Calculated properties

* zincblende beryllium monoxide: DFT-r2SCAN index of refraction (n) 1.719; vs measured: BeO (hexagonal, P63mc): refractive index = 1.72 (at 589 nm)
* scheelite-type barium molybdate(VI): revPBE (remark: of the electrons alone, at long wavelengths) index of refraction (n) 1.83, double refraction 0.0140
* Cr2Ti2O7 (P-1): HSE06, on the structure from r2SCAN+U, of the electrons alone, at long wavelengths index of refraction (n) 2.346, double refraction 0.134
* LaLuO3 (Pnma): HSEsol, of the electrons alone, at long wavelengths index of refraction (n) 2.031, double refraction 0.051